Calculated properties

TaNbAu4 (Cmmm) was studied in DFT (r2SCAN), where its imaginary dielectric function ε2 (interband only) at 3 eV equals 10 and its imaginary dielectric function ε2 (interband only) at 5 eV equals 10.